Within r2SCAN shifted to the HSE06 gap + spin-orbit coupling, lead thiosilicate (space group P21/c) is found to have a calculated onset above band gap of 0.10 eV, an onset of direct absorption at 10 per μm of 2.92 eV, a direct absorption at 589 nm of 0.00 per μm and an efficiency of an ideal solar cell 0.5 μm thick by direct absorption of 10.3 %.
LaMoO4 (space group I41/a) was studied in r2SCAN+U shifted to the HSE06 gap, where its calculated onset above band gap equals 0.14 eV, its onset of direct absorption at 10 per μm equals 4.48 eV, its direct absorption at 589 nm equals 2.5 per μm and its efficiency of an ideal solar cell 0.5 μm thick by direct absorption equals 18.2 %.
RbNaSe3 (space group Cmc21) was studied in r2SCAN+rVV10 shifted to the HSE06 gap, where its calculated onset above band gap equals 0.11 eV, its onset of direct absorption at 10 per μm equals 2.27 eV, its direct absorption at 589 nm equals 5.6 per μm and its efficiency of an ideal solar cell 0.5 μm thick by direct absorption equals 23.1 %.
Within r2SCAN shifted to the HSE06 gap, LiNiPaS3 (space group P21/m) is found to have a calculated onset above band gap of 0.13 eV, an onset of direct absorption at 10 per μm of 1.12 eV, a direct absorption at 589 nm of 38 per μm and an efficiency of an ideal solar cell 0.5 μm thick by direct absorption of 18.9 %.
Within r2SCAN+rVV10 shifted to the HSE06 gap, Tl2CeSb2S6 (space group C2/m) is found to have a calculated onset above band gap of 0.27 eV, an onset of direct absorption at 10 per μm of 2.05 eV, a direct absorption at 589 nm of 13 per μm and an efficiency of an ideal solar cell 0.5 μm thick by direct absorption of 23.3 %.
Within r2SCAN+rVV10 shifted to the HSE06 gap, RbCuPtCl6 (space group P312) is found to have a calculated onset above band gap of 0.05 eV, an onset of direct absorption at 10 per μm of 1.48 eV, a direct absorption at 589 nm of 0.061 per μm and an efficiency of an ideal solar cell 0.5 μm thick by direct absorption of 16.9 %.
NaInPu2Cl8 (space group P2/m) was studied in r2SCAN+rVV10 shifted to the HSE06 gap, where its calculated onset above band gap equals 0.11 eV, its onset of direct absorption at 10 per μm equals 5.11 eV, its direct absorption at 589 nm equals 0.00 per μm and its efficiency of an ideal solar cell 0.5 μm thick by direct absorption equals 6.2 %.
Within r2SCAN shifted to the HSE06 gap, Zr2Pt2SnGe (space group Pm) is found to have a calculated onset above band gap of 0.72 eV, an onset of direct absorption at 10 per μm of 2.35 eV, a direct absorption at 589 nm of 0.83 per μm and an efficiency of an ideal solar cell 0.5 μm thick by direct absorption of 13.9 %.
Within r2SCAN+rVV10 shifted to the HSE06 gap, BaBi2S4 (space group Cmcm) is found to have a calculated onset above band gap of 0.23 eV, an onset of direct absorption at 10 per μm of 2.49 eV, a direct absorption at 589 nm of 3.8 per μm and an efficiency of an ideal solar cell 0.5 μm thick by direct absorption of 25.7 %.
Within r2SCAN shifted to the HSE06 gap, TiIrO4 (space group Pc) is found to have a calculated onset above band gap of 0.09 eV, an onset of direct absorption at 10 per μm of 1.19 eV, a direct absorption at 589 nm of 39 per μm and an efficiency of an ideal solar cell 0.5 μm thick by direct absorption of 29.8 %.
Within r2SCAN+rVV10 shifted to the HSE06 gap, RbKZn2As2 (space group P-3m1) is found to have a calculated onset above band gap of 0.02 eV, an onset of direct absorption at 10 per μm of 1.90 eV, a direct absorption at 589 nm of 12 per μm and an efficiency of an ideal solar cell 0.5 μm thick by direct absorption of 32.0 %.
Within r2SCAN+rVV10 shifted to the HSE06 gap, Cs3CuHf2Te10 (space group P-1) is found to have a calculated onset above band gap of 0.07 eV, an onset of direct absorption at 10 per μm of 1.90 eV, a direct absorption at 589 nm of 16 per μm and an efficiency of an ideal solar cell 0.5 μm thick by direct absorption of 25.3 %.